DFT results

[r²SCAN with spin-orbit coupling] Pb3InS3Br (R3m): share of the conduction edge's spins on one axis in r2SCAN = 69 %, spin splitting at the conduction edge in r2SCAN = 52 meV, share of the valence edge's spins on one axis in r2SCAN = 50 %, spin splitting at the valence edge in r2SCAN = 28 meV, Rashba coefficient of the conduction edge in r2SCAN = 1.22 eV Å
[r²SCAN with spin-orbit coupling] trigonal BiSeI (P3m1, no. 156): share of the conduction edge's spins on one axis in r2SCAN = 50 %, valley splitting of the valence edge in r2SCAN = 0.000 meV